We ran r²SCAN+rVV10 on Mg(0001) on YSi(010) (CrB structure) and found that its separation work is 1.36 J m⁻², its effective work of adhesion min(W_sep, 2γ_metal) is 1.33 J m⁻², its Young's contact angle is 0 degrees and its metal–substrate distance is 2.72 Å.
When I4/mmm SnF4(001)/P4mm BaTiO3(100) is calculated with r²SCAN+rVV10, the ideal work of separation (W_sep) is 0.587 J m⁻², the closest atomic contact across the interface is 2.19 Å and the interface dipole barrier is 0.755 eV.
We ran r²SCAN+rVV10 on I-42d CdSnP2(110)/I-42d CuBS2(110) and found that its ideal work of separation (W_sep) is 0.449 J m⁻², its closest atomic contact across the interface is 2.18 Å and its interface dipole barrier is -0.0112 eV.
We ran r²SCAN+rVV10 on a Mo(110)/MoN(0001) stack and found that its separation work is 4.98 J m⁻², its effective work of adhesion min(W_sep, 2γ_metal) is 4.98 J m⁻², its Young's contact angle is 61.4 degrees and its metal–substrate distance is 0.983 Å.
When a La(111)/B-terminated TiB2(0001) stack is calculated with r²SCAN+rVV10, the separation work is 4.33 J m⁻², the effective work of adhesion min(W_sep, 2γ_metal) is 1.70 J m⁻², the Young's contact angle is 0 degrees and the metal–substrate distance is 2.27 Å.
When Pm-3n Mo3Ge(111)/Pnma SrZnO2(001) is calculated with r²SCAN+rVV10 (remark: this method failed a lab check: work of separation), the ideal work of separation (W_sep) is 2.53 J m⁻².
We ran r²SCAN+rVV10 on a Ba(110)/Hf-terminated SrHfO3(101) stack (remark: this method failed a lab check: a work of adhesion's change between two substrates) and found that its separation work is 1.56 J m⁻², its effective work of adhesion min(W_sep, 2γ_metal) is 0.80 J m⁻² and its Young's contact angle is 0 degrees.
When a Ni(111)/MoSi2(001) stack is calculated with r²SCAN+rVV10 (remark: this method failed its lab check), the separation work is 4.52 J m⁻², the effective work of adhesion min(W_sep, 2γ_metal) is 4.52 J m⁻² and the Young's contact angle is 34 degrees.
We ran r²SCAN+rVV10 on P63/mmc Nb2AlC(0001)/Fm-3m Co2MnSi(111) and found that its ideal work of separation (W_sep) is 4.91 J m⁻², its closest atomic contact across the interface is 2.28 Å and its Φ(Nb2AlC) − Φ(Co2MnSi) is 1.03 eV.
We ran r²SCAN+rVV10 on P41212 TeO2(101)/P42/mnm MnF2(101) and found that its ideal work of separation (W_sep) is 0.588 J m⁻², its closest atomic contact across the interface is 2.16 Å and its interface dipole barrier is -0.871 eV.
When Fd-3m La2Zr2O7(110)/Fd-3m Ca2Ta2O7(110) is calculated with r²SCAN+rVV10, the ideal work of separation (W_sep) is 3.10 J m⁻², the closest atomic contact across the interface is 1.96 Å and the interface dipole barrier is -1.04 eV.
When a Na(110)/Re-terminated ReB2(0001) stack is calculated with r²SCAN+rVV10, the separation work is 1.34 J m⁻², the effective work of adhesion min(W_sep, 2γ_metal) is 0.53 J m⁻², the Young's contact angle is 0 degrees and the metal–substrate distance is 2.79 Å.
We ran r²SCAN+rVV10 on Pnma YCuS2(100)/P4/nmm Bi2OS2(001) and found that its ideal work of separation (W_sep) is 0.542 J m⁻², its closest atomic contact across the interface is 2.87 Å and its interface dipole barrier is 0.426 eV.
We ran r²SCAN+rVV10 on I-42d CuInS2(101)/P21/c PrCuS2(001) and found that its ideal work of separation (W_sep) is 0.89 J m⁻², its closest atomic contact across the interface is 2.32 Å and its interface dipole barrier is 0.01 eV.
When P42/mnm MoO2(100) on Fm-3m RbF(100) is calculated with r²SCAN+rVV10 (remark: this method failed a lab check: work of separation), the ideal work of separation (W_sep) is 0.18 J m⁻².
When P-43n Ag3PO4(110)/F-43m LiZnN(110) is calculated with r²SCAN+rVV10, the ideal work of separation (W_sep) is 1.97 J m⁻², the closest atomic contact across the interface is 1.88 Å and the interface dipole barrier is 0.83 eV.
We ran r²SCAN+rVV10 on I4/mmm WSi2(101)/I41/amd Mo2N(100) and found that its ideal work of separation (W_sep) is 3.14 J m⁻², its closest atomic contact across the interface is 2.38 Å and its Φ(WSi2) − Φ(Mo2N) is 1.12 eV.
We ran r²SCAN+rVV10 on P63/mmc MoS2(0001) on P63/mmc InSe(0001) and found that its ideal work of separation (W_sep) is 0.262 J m⁻², its closest atomic contact across the interface is 3.45 Å and its interface dipole barrier is -0.00189 eV.
We ran r²SCAN+rVV10 on Os(0001) on MoB(110) (α-MoB structure) and found that its separation work is 4.59 J m⁻², its effective work of adhesion min(W_sep, 2γ_metal) is 4.59 J m⁻², its Young's contact angle is 75 degrees and its metal–substrate distance is 1.74 Å.
We ran r²SCAN+rVV10 on Fm-3m NaF(100)/P63/mmc MoS2(0001) and found that its ideal work of separation (W_sep) is 0.254 J m⁻², its closest atomic contact across the interface is 3.12 Å and its interface dipole barrier is -0.121 eV.
When Pnma PrScO3(001)/Fd-3m Si(100), fit 3 is calculated with r²SCAN+rVV10, the ideal work of separation (W_sep) is 1.44 J m⁻², the closest atomic contact across the interface is 1.73 Å and the interface dipole barrier is -2.29 eV.
When P63/mmc WSe2(0001)/P21/c As2Se3(010) is calculated with r²SCAN+rVV10, the ideal work of separation (W_sep) is 0.29 J m⁻², the closest atomic contact across the interface is 3.29 Å and the interface dipole barrier is -0.04 eV.
We ran r²SCAN+rVV10 on Pmmn CuTe(001) on P-3m1 CaCd2Sb2(0001) (remark: this method failed a lab check: work of separation) and found that its ideal work of separation (W_sep) is 0.463 J m⁻².
When P-3m1 ZrTe2(0001) on Pnma PdGe(111) is calculated with r²SCAN+rVV10, the ideal work of separation (W_sep) is 0.878 J m⁻², the closest atomic contact across the interface is 2.63 Å and the Φ(ZrTe2) − Φ(PdGe) is 0.455 eV.
We ran r²SCAN+rVV10 on P6/mmm ThIr5(0001)/Pm-3m NbRh3(111) and found that its ideal work of separation (W_sep) is 5.40 J m⁻², its closest atomic contact across the interface is 2.61 Å and its Φ(ThIr5) − Φ(NbRh3) is 0.22 eV.
We ran r²SCAN+rVV10 on P63/mmc Ta4AlC3(0001) on P63/mmc WS2(0001) (remark: this method failed a lab check: work of separation) and found that its ideal work of separation (W_sep) is 2.13 J m⁻².
When P-421m BaSe3(100)/I41/amd YVO4(100) is calculated with r²SCAN+rVV10, the ideal work of separation (W_sep) is 0.30 J m⁻², the closest atomic contact across the interface is 2.46 Å and the interface dipole barrier is 0.64 eV.
When F-43m CuBr(110) on I-42d ZnGeAs2(110) is calculated with r²SCAN+rVV10, the ideal work of adhesion is 0.85 J m⁻², the minimum atom–atom separation across the interface is 2.28 Å and the interface dipole potential step is 0.16 eV.
We ran r²SCAN+rVV10 on P-6m2 MoP(10-10)/P42/mnm SnO2(100) (remark: this method failed a lab check: work of separation) and found that its ideal work of separation (W_sep) is 1.26 J m⁻².
We ran r²SCAN+rVV10 on P63/mmc La(0001)/R-3m Ba3Nb2O8(0001) (remark: this method failed a lab check: work of separation) and found that its ideal work of separation (W_sep) is 0.84 J m⁻².
When Fm-3m ZrN(100)/P63/mmc Zr(10-10), fit 3 is calculated with r²SCAN+rVV10, the ideal work of separation (W_sep) is 2.81 J m⁻², the closest atomic contact across the interface is 2.37 Å and the Φ(ZrN) − Φ(Zr) is -1.68 eV.
We ran r²SCAN+rVV10 on P6/mmm VB2(10-11)/F-43m ZnS(110) (remark: this method failed a lab check: work of separation) and found that its ideal work of separation (W_sep) is 0.823 J m⁻².